First-principles data

r2SCAN shifted to the HSE06 gap+SOC run on Rb2TlAsF6 (R3) finished: n∞ = 1.63, electronic contribution to the dielectric constant = 2.66, optical constant n at 589 nm = 1.66, static electronic birefringence = 0.031, birefringence at 589 nm = 0.037, Abbe no. = 31